Calculated properties

- Sn₂SeS₃ (R-3m, rhombohedral): r2SCAN cell volume V (hexagonal axes, 36 atoms) 884.2 Å³
- BeZnO2 (I-42d): PBEsol cell volume V 144.0 Å³, number of atoms in the cell 16
- SrNiF₆ (R-3m, rhombohedral): LDA cell volume V (hexagonal axes) 270.3 Å³, number of atoms in the cell 24, volume per atom 11.26 Å³
- Hf₄Zr₃Ti₃Cu₂ (R-3m, rhombohedral): PBEsol cell volume V (hexagonal axes) 680.6 Å³, number of formula units Z 3, volume per atom 18.91 Å³
- BaNb₂P₂O₁₁ (R-3m, rhombohedral): PBE cell volume V (hexagonal axes) 728.2 Å³, number of formula units Z 3
- Sr2Cl (P-3m1): r2SCAN cell volume V 113.9 Å³, number of atoms in the cell 3
- fcc Ga: MACE-MPA-0 (machine-learned potential) cell volume V (4 atoms) 75.17 Å³
- Ni₂AuIn₃ (Cmmm, orthorhombic): optB88-vdW cell volume V (Z = 2) 231.7 Å³